DFT results

- α-oxygen [C2/m, #12]: DFT-LDA cell volume V 58.90 Å³, number of atoms in the cell 4
- YHS [P-6m2, #187]: r²SCAN unit cell volume (Z = 1) 45.54 Å³
- BC8 elemental silicon: PET-OMAD-S (machine-learned potential) unit-cell volume (16 atoms) 287.4 Å³
- monteponite (cadmium monoxide): vdW-DF-C09 unit cell volume 102.8 Å³, number of formula units Z 4, volume per atom 12.85 Å³
- KSbTe2 [R-3m, #166]: HSE unit cell volume (hexagonal axes, 12 atoms) 426.9 Å³, volume per atom 35.58 Å³
- yttrium oxyorthogermanate (Y2GeO5) [Cmc2_1, #36]: SevenNet-l3i5 (machine-learned potential) volume of the unit cell 448.3 Å³, number of formula units Z 4, volume per atom 14.01 Å³
- UNiRbTe3 [P2_1/m, #11]: r2SCAN+rVV10 unit cell volume 400.7 Å³, number of atoms in the cell 12
- MnMoP2 [P6_3/mmc, #194]: r²SCAN cell volume V 111.6 Å³, number of formula units Z 2, volume per atom 13.95 Å³